{"compound": "delta′-SrSiO3", "space_group": "P21/c", "system": "O vacancy, site 4e at 0.4 0.63 0.55", "method": "r²SCAN with HSE06 band edges", "remark": "further charges may be stable", "E_ZPL (electron capture, initial charge +1) [eV]": 3.38, "Franck-Condon shift d_FC for capture of an electron by a center of charge +1 [eV]": 1.51, "mean phonon energy ħω for electron capture at q = +1 [meV]": 69, "Huang–Rhys factor (lower bound) for electron capture in the +1 charge state": 21.8, "configuration-coordinate crossing-point barrier for electron capture by the +1 charge state [eV]": 0.57, "peak photon energy emitted if electron capture by the +1 charge state is radiative [eV]": 1.86}